crystal & space group & system & theory & result \\
\hline
AlB$_4$P$_4$Sb & I$\bar{4}$ & - & DFT (r2SCAN) & lowest zone-center optical phonon frequency (negative if imaginary) 196.7 cm^-1; average linear thermal expansion coefficient at 300 K 3.510 ppm/K; heat-capacity-weighted average of the mode Grüneisen parameters at 300 K 0.720; isobaric heat capacity at 300 K 170.1 J/(mol K); third-law entropy at 298.15 K 139.8 J/(mol K) \\
Ca5SnTe6 & C2/m & - & r2SCAN+rVV10 & phonon contribution to the entropy (T = 50 K) 78 J/(mol K); phonon contribution to the entropy (T = 100 K) 209 J/(mol K); phonon contribution to the entropy (T = 200 K) 390 J/(mol K); phonon contribution to the entropy (T = 298 K) 504 J/(mol K); phonon contribution to the entropy (T = 600 K) 709 J/(mol K); phonon contribution to the entropy (T = 1000 K) 862 J/(mol K) \\
MgAg$_9$Al$_2$ & P4/mmm & - & DFT (r2SCAN) & energy above the ground-state hull 33 meV per atom; cohesive energy 2.95 eV atom⁻¹; Fermi-level density of states 0.27 per eV per atom; γ$_{bare}$ 7.6 mJ/(mol K²); mass density 8.57 g/cm³ \\
BiFeO3 & C2/c & - & r2SCAN+U & phonon contribution to the entropy (T = 50 K) 12.5 J/(mol K); phonon contribution to the entropy (T = 100 K) 36.0 J/(mol K); phonon contribution to the entropy (T = 200 K) 81.5 J/(mol K); phonon contribution to the entropy (T = 298 K) 119.0 J/(mol K); phonon contribution to the entropy (T = 600 K) 197.5 J/(mol K); phonon contribution to the entropy (T = 1000 K) 259.0 J/(mol K) \\
YbMn$_2$ & Ama2 & - & DFT (r2SCAN) & cohesive energy 2.86 eV atom⁻¹; Fermi-level density of states 1.07 per eV per atom; γ$_{bare}$ 7.59 mJ/(mol K²); mass density 7.77 g/cm³; formation enthalpy with spin-orbit coupling -0.047 eV atom⁻¹ \\
Co$_4$PtNi & Pmm2 & (110) surface plane, thickness t = 6.2 Å & PBEsol+DMFT & Sommerfeld constant 124.86 mJ/(mol K²) \\
Sr2MgPt3Ga4 & P-4m2 & - & DFT (r2SCAN) & energy above the ground-state hull 66 meV per atom; cohesive energy 4.17 eV atom⁻¹; Fermi-level density of states 0.54 per eV per atom; γ$_{bare}$ 12.7 mJ/(mol K²); mass density 8.67 g/cm³; formation enthalpy with spin-orbit coupling -0.784 eV atom⁻¹ \\
Ca$_5$Pd$_6$Ge$_6$ & Im$\bar{3}$m & - & DFT (r2SCAN) & energy above the ground-state hull 0.0 meV per atom; cohesive energy 4.25 eV atom⁻¹; Fermi-level density of states 0.30 per eV per atom; γ$_{bare}$ 12.1 mJ/(mol K²); mass density 6.26 g/cm³ \\
LiSbS$_2$ & C2/c & - & DFT (r2SCAN) & constant-volume heat capacity at 50 K 33.2 J/(mol K); constant-volume heat capacity at 100 K 63.6 J/(mol K); constant-volume heat capacity at 200 K 86.8 J/(mol K); constant-volume heat capacity at 298 K 93.6 J/(mol K); constant-volume heat capacity at 600 K 98.0 J/(mol K); constant-volume heat capacity at 1000 K 99.2 J/(mol K) \\
Ni$_3$ZrO$_5$ & Pc & - & PET-OMat, harmonic, on a structure that the potential relaxed and DFT didn't & ω$_{upper}$/ω$_{lower}$ of the lowest phonon gap (MLIP, 1 if none) 1.05; MLIP zero-point energy E$_{ZPE}$ 59.0 meV per atom; vibrational contribution to the entropy at T = 298 K (ML potential) 180.0 J/(mol K) \\
D019 MoCo$_3$ & P6$_3$/mmc & under uniaxial strain of -2% in the [1$\bar{1}$00] direction & PBEsol+DMFT & Sommerfeld constant 17.840 mJ/(mol K²) \\
Ag$_9$Zn$_2$Si$_2$ & I$\bar{4}$3m & - & first-order quasi-harmonic phonons in HSE06 (with r2SCAN's k-mesh correction) & average linear thermal expansion coefficient at 300 K (HSE06) 23.3 ppm/K; HSE06-calculated mean Grüneisen constant at 300 K 2.44; (∂P/∂T)_V at 300 K (HSE06) 5.82 MPa/K; Reuss bound on the bulk modulus at 300 K calculated with the HSE06 hybrid functional 76.4 GPa; isobaric molar heat capacity at 300 K using the HSE06 hybrid functional 333 J/(mol K); quasi-harmonic atomic volume at 300 K (HSE06) 17.24 A^3/atom \\
Y$_{12}$Ni$_6$Au & Im$\bar{3}$ & - & DFT (r2SCAN) & energy above the ground-state hull 30 meV per atom; cohesive energy 4.58 eV atom⁻¹; Fermi-level density of states 1.04 per eV per atom; γ$_{bare}$ 46.6 mJ/(mol K²); mass density 5.98 g/cm³; formation enthalpy with spin-orbit coupling -0.331 eV atom⁻¹ \\
Mg$_{14}$HfAl & Amm2 & - & DFT (r2SCAN) & energy above the ground-state hull 85 meV per atom; cohesive energy 2.09 eV atom⁻¹; Fermi-level density of states 0.45 per eV per atom; γ$_{bare}$ 16.8 mJ/(mol K²); mass density 2.60 g/cm³; formation enthalpy with spin-orbit coupling 0.025 eV atom⁻¹ \\
Ag$_6$TiCl$_{12}$ & R$\bar{3}$ & - & r2SCAN+rVV10 & energy above the ground-state hull 28 meV per atom; cohesive energy 3.05 eV atom⁻¹; Fermi-level density of states 0.48 per eV per atom; γ$_{bare}$ 21.7 mJ/(mol K²); mass density 4.29 g/cm³ \\
Ti$_8$C$_2$N$_3$ & C2/m & - & PBEsol+DMFT at 600 K with a fixed double counting & spectral weight on magnetic ions normalised to the total at the poorer edge of the DMFT energy gap, assigned 0 if there is no gap or a broad band sets it 0.00 %; electronic heat capacity coefficient by DMFT 18 mJ/(mol K²) \\